Computed values

[r2SCAN+U] LaNiO3 in No. 140: maximum ρλ over the transport axes = 36.7 ×10⁻¹⁶ Ω m², transport spin polarization = 100 %
[r2SCAN meta-GGA] Mg5Au2Ga5 in C2/m: maximum ρλ over the transport axes = 17.5 ×10⁻¹⁶ Ω m²
[r2SCAN meta-GGA] YAgSn2 in P4/mmm: maximum ρλ over the transport axes = 14.8 ×10⁻¹⁶ Ω m²
[r2SCAN meta-GGA] Au3In2Ga in C2/c: maximum ρλ over the transport axes = 11.5 ×10⁻¹⁶ Ω m²
[r2SCAN meta-GGA] Sr2RhTiO6 in No. 12: maximum ρλ over the transport axes = 29.4 ×10⁻¹⁶ Ω m², transport spin polarization = -100 %
[r2SCAN meta-GGA] Li6AuSn in No. 166: maximum ρλ over the transport axes = 36.8 ×10⁻¹⁶ Ω m²
[r2SCAN meta-GGA] V4Ga3 in I4/mmm: maximum ρλ over the transport axes = 311 ×10⁻¹⁶ Ω m²
[r2SCAN meta-GGA] BaCo2Ga6Al3 in No. 191: maximum ρλ over the transport axes = 46.7 ×10⁻¹⁶ Ω m²
[r2SCAN meta-GGA] MgAg5 in P-62m: maximum ρλ over the transport axes = 10.1 ×10⁻¹⁶ Ω m²
[r2SCAN meta-GGA] La2FeSn4 in Amm2: maximum ρλ over the transport axes = 78.2 ×10⁻¹⁶ Ω m²
[r2SCAN meta-GGA] Ga7Sn in I4/mmm: maximum ρλ over the transport axes = 7.58 ×10⁻¹⁶ Ω m²
[r2SCAN meta-GGA] Ca2ScRh7As3 in No. 119: maximum ρλ over the transport axes = 23.6 ×10⁻¹⁶ Ω m²